DFT results

Task: estimate the r2SCAN result for Na2KBO3 (Pmmn).
Answer: density 2.20 g/cm³, energy above competing phases 58 meV/atom and cohesive energy 4.62 eV/atom